Calculated properties

## Ca2V3O8 (C2/m)
HSE06 (on a learned potential's structures, which DFT didn't relax again where its forces were small, with any size correction from that potential's own relaxations, and in HSE06's lattice) results
energy barrier for interstitial hydrogen migration in three dimensions with the HSE06 hybrid functional: 0.88 eV